First-principles data

Q: What does r2SCAN+rVV10 give for BiSbS3 (space group Pnma, no. 62)?
A: The root-mean-square displacement of Bi along one axis at 298 K is 0.118 Å, the root-mean-square displacement of Sb along one axis at 298 K is 0.128 Å and the root-mean-square displacement of S along one axis at 298 K is 0.110 Å.

Q: What does r2SCAN+U+rVV10 give for Co(HSeO3)2·2H2O (space group P2_1/c, no. 14)?
A: The root-mean-square displacement of Co along one axis at 298 K is 0.107 Å, the root-mean-square displacement of H along one axis at 298 K is 0.178 Å, the root-mean-square displacement of Se along one axis at 298 K is 0.114 Å and the root-mean-square displacement of O along one axis at 298 K is 0.139 Å.

Task: estimate the r2SCAN result for MgHgS2 (space group I-42d, no. 122).
Answer: root-mean-square displacement of Mg along one axis at 298 K 0.121 Å, root-mean-square displacement of Hg along one axis at 298 K 0.163 Å and root-mean-square displacement of S along one axis at 298 K 0.118 Å

Task: estimate the r2SCAN+U result for Cs2VF6 (space group Immm, no. 71).
Answer: root-mean-square displacement of Cs along one axis at 298 K 0.177 Å, root-mean-square displacement of V along one axis at 298 K 0.160 Å and root-mean-square displacement of F along one axis at 298 K 0.195 Å

Task: estimate the r2SCAN+U result for Cs4CaNi3F12 (space group R-3m).
Answer: root-mean-square displacement of Cs along one axis at 298 K 0.117 Å, root-mean-square displacement of Ca along one axis at 298 K 0.086 Å, root-mean-square displacement of Ni along one axis at 298 K 0.087 Å and root-mean-square displacement of F along one axis at 298 K 0.117 Å

Q: What does r2SCAN give for Ca4SiN4 (space group P2_1/c, no. 14)?
A: The root-mean-square displacement of Ca along one axis at 298 K is 0.084 Å, the root-mean-square displacement of Si along one axis at 298 K is 0.065 Å and the root-mean-square displacement of N along one axis at 298 K is 0.083 Å.

Task: estimate the r2SCAN+rVV10 result for Sc4Te5Se (space group C2/m, no. 12).
Answer: root-mean-square displacement of Sc along one axis at 298 K 0.102 Å, root-mean-square displacement of Te along one axis at 298 K 0.102 Å and root-mean-square displacement of Se along one axis at 298 K 0.090 Å

Task: estimate the r2SCAN result for La4Ce3YN8 (space group R-3m, no. 166).
Answer: root-mean-square displacement of La along one axis at 298 K 0.070 Å, root-mean-square displacement of Ce along one axis at 298 K 0.065 Å, root-mean-square displacement of Y along one axis at 298 K 0.069 Å and root-mean-square displacement of N along one axis at 298 K 0.094 Å

Task: estimate the r2SCAN result for CaZnPF (space group P4/nmm).
Answer: root-mean-square displacement of Ca along one axis at 298 K 0.096 Å, root-mean-square displacement of Zn along one axis at 298 K 0.099 Å, root-mean-square displacement of P along one axis at 298 K 0.089 Å and root-mean-square displacement of F along one axis at 298 K 0.097 Å

Q: What does r2SCAN give for SrCaSi (space group Pnma)?
A: The root-mean-square displacement of Sr along one axis at 298 K is 0.118 Å, the root-mean-square displacement of Ca along one axis at 298 K is 0.107 Å and the root-mean-square displacement of Si along one axis at 298 K is 0.104 Å.

Task: estimate the r2SCAN+U result for Cs2MnF4 (space group I4/mmm).
Answer: root-mean-square displacement of Cs along one axis at 298 K 0.125 Å, root-mean-square displacement of Mn along one axis at 298 K 0.100 Å and root-mean-square displacement of F along one axis at 298 K 0.133 Å

Q: What does r2SCAN give for HoPtSn (space group P-62m, no. 189)?
A: The root-mean-square displacement of Ho along one axis at 298 K is 0.079 Å, the root-mean-square displacement of Pt along one axis at 298 K is 0.080 Å and the root-mean-square displacement of Sn along one axis at 298 K is 0.072 Å.

Task: estimate the r2SCAN+U result for AgNiGaF6 (space group P-31c, no. 163).
Answer: root-mean-square displacement of Ag along one axis at 298 K 0.125 Å, root-mean-square displacement of Ni along one axis at 298 K 0.106 Å, root-mean-square displacement of Ga along one axis at 298 K 0.104 Å and root-mean-square displacement of F along one axis at 298 K 0.131 Å

Task: estimate the r2SCAN result for BaCu(TeO3)2 (space group C2/c, no. 15).
Answer: root-mean-square displacement of Ba along one axis at 298 K 0.128 Å and root-mean-square displacement of O along one axis at 298 K 0.144 Å

Q: What does r2SCAN give for Sc3N2 (space group P-3m1, no. 164)?
A: The root-mean-square displacement of Sc along one axis at 298 K is 0.062 Å and the root-mean-square displacement of N along one axis at 298 K is 0.068 Å.

Q: What does r2SCAN give for C14 YMg2?
A: The root-mean-square displacement of Y along one axis at 298 K is 0.111 Å and the root-mean-square displacement of Mg along one axis at 298 K is 0.110 Å.